Computed values

| Compound | Space group | Theory | Remark | Ratio of bulk modulus to shear modulus | Speed of longitudinal sound waves [km/s] | Shear wave velocity [km/s] | Average sound velocity [km/s] | Debye temp. [K] | Theoretical minimum κL [W/m-K] |
|---|---|---|---|---|---|---|---|---|---|
| NbRh3 | P6_3/mmc, #194 | DFT-r2SCAN | metallic, and in good metals electrons carry most of the heat | 1.97 | 6.31 | 3.47 | 3.87 | 473 | 1.2 |
| (C4H10O2N)Cl·H2O | P1, #1 | r2SCAN+rVV10 | - | 1.96 | 4.26 | 2.35 | 2.61 | 379 | 1.2 |
| NdRu2Si2 | I4/mmm, #139 | DFT-r2SCAN | metallic, and in good metals electrons carry most of the heat | 1.63 | 5.78 | 3.36 | 3.73 | 429 | 1.0 |
| MnFe3Al | P21/c | DFT-r2SCAN | metallic, and in good metals electrons carry most of the heat | 1.78 | 5.71 | 3.24 | 3.60 | 461 | 1.3 |